DFT results

Calculations on monoclinic CdSbO<sub>2</sub>I (space group P2<sub>1</sub>/m) with r²SCAN yield an electron effective mass at 19° from [101] of 0.29 mₑ, an electron effective mass at 13° from [10−1] of 0.78 mₑ and an effective mass of electrons along the crystallographic b axis of 0.90 mₑ.
With r²SCAN+SOC, we obtain for cubic CdPtSn (space group F-43m) an enthalpy of formation of -0.42 eV/atom.
With r²SCAN+rVV10, we obtain for monoclinic BaNbS<sub>4</sub> (space group C2/c) a size of the Nb NMR quadrupolar coupling C<sub>Q</sub> of 101 MHz and a highest pure quadrupole resonance frequency of niobium of 16.4 MHz.
Calculations on the (110) surface of Ca5Te3O14 (space group Cmce) (ending in O over Ca, from the bulk band edges) with r²SCAN yield a surface ionization potential (IP) of 4.79 eV.
With r²SCAN+rVV10, we obtain for rhombohedral Hf<sub>2</sub>SbTe<sub>2</sub> (space group R-3m) a DOS at E<sub>F</sub> with SOC of 0.35 per eV per atom.
With r²SCAN+SOC, we obtain for BaZnPb (space group P63/mmc) (remark: The undoped crystal's own electrons and holes change the coefficient by 10 μV/K or more up to 10²⁰ per cm³ at 300 K, up to 10²⁰ at 600 K and up to 10²¹ at 900 K, and the second set's often at heavier doping and lower temperature too. Those values, of which some even have their sign reversed, hang on the overlap, and on giving electrons and holes the same relaxation time. r2SCAN can close a real gap) a S (undoped, τ ∝ 1/DOS, 300 K) of 13 μV K⁻¹, a S (undoped, τ ∝ 1/DOS, 600 K) of 28 μV K⁻¹ and a S (undoped, τ ∝ 1/DOS, 900 K) of 28 μV K⁻¹.
With AM05, we obtain for hexagonal Cu<sub>2</sub>Si (space group P-62m) a V/N of 11.9 Å³/atom.
With r²SCAN, we obtain for trigonal BaLaPd<sub>2</sub>Ga<sub>2</sub> (space group P-3m1) a plasma frequency of 4.13 eV, an rms band velocity at the Fermi level of 5.07 ×10⁵ m/s, a ρ<sub>0</sub> × λ of 16.0 ×10⁻¹⁶ Ω m², a minimum plasma frequency of 3.15 eV, a max. plasma freq. of 4.54 eV and a product of bulk resistivity and mean free path (ρ<sub>0λ</sub>) along the optimal axis of 14.2 ×10⁻¹⁶ Ω m².